Simulation summary

orthorhombic Y3PS2 (Immm) | r²SCAN (remark: metallic, and in good metals electrons carry most of the heat) | K/G: 1.58 | compressional wave velocity: 6.15 km s⁻¹ | shear-wave speed cs: 3.60 km s⁻¹ | mean acoustic wave velocity: 4.00 km s⁻¹ | Debye temperature: 426 K | minimum lattice thermal conductivity κ_min: 0.95 W/(m·K)
Ba3Fe2NbO9 (P-3m1) | r2SCAN+U (remark: metallic, and in good metals electrons carry most of the heat) | K/G: 1.87 | compressional wave velocity: 6.49 km s⁻¹ | shear-wave speed cs: 3.62 km s⁻¹ | mean acoustic wave velocity: 4.03 km s⁻¹ | Debye temperature: 510 K | minimum lattice thermal conductivity κ_min: 1.4 W/(m·K)
Mg2Te3O8 (C2/c) | r²SCAN | K/G: 1.42 | compressional wave velocity: 4.46 km s⁻¹ | shear-wave speed cs: 2.69 km s⁻¹ | mean acoustic wave velocity: 2.97 km s⁻¹ | Debye temperature: 362 K | minimum lattice thermal conductivity κ_min: 0.92 W/(m·K)
hexagonal Al3CrSc2 (P63/mmc) | r²SCAN (remark: metallic, and in good metals electrons carry most of the heat) | K/G: 1.18 | compressional wave velocity: 7.63 km s⁻¹ | shear-wave speed cs: 4.82 km s⁻¹ | mean acoustic wave velocity: 5.30 km s⁻¹ | Debye temperature: 603 K | minimum lattice thermal conductivity κ_min: 1.4 W/(m·K)
arsenopyrite-type rhodium diphosphide (P21/c) | r²SCAN | K/G: 1.52 | compressional wave velocity: 7.50 km s⁻¹ | shear-wave speed cs: 4.44 km s⁻¹ | mean acoustic wave velocity: 4.92 km s⁻¹ | Debye temperature: 592 K | minimum lattice thermal conductivity κ_min: 1.5 W/(m·K)
tetragonal Ba2Se3 (I41md) | r2SCAN+rVV10 | K/G: 2.05 | compressional wave velocity: 3.30 km s⁻¹ | shear-wave speed cs: 1.80 km s⁻¹ | mean acoustic wave velocity: 2.00 km s⁻¹ | Debye temperature: 188 K | minimum lattice thermal conductivity κ_min: 0.38 W/(m·K)
monoclinic Zn4Ni2Ca3 (C2/m) | r²SCAN (remark: metallic, and in good metals electrons carry most of the heat) | K/G: 2.88 | compressional wave velocity: 4.06 km s⁻¹ | shear-wave speed cs: 1.98 km s⁻¹ | mean acoustic wave velocity: 2.22 km s⁻¹ | Debye temperature: 245 K | minimum lattice thermal conductivity κ_min: 0.61 W/(m·K)
monoclinic C9H12N2O2S (P21) | r2SCAN+rVV10 | K/G: 1.88 | compressional wave velocity: 3.83 km s⁻¹ | shear-wave speed cs: 2.14 km s⁻¹ | mean acoustic wave velocity: 2.38 km s⁻¹ | Debye temperature: 339 K | minimum lattice thermal conductivity κ_min: 1.0 W/(m·K)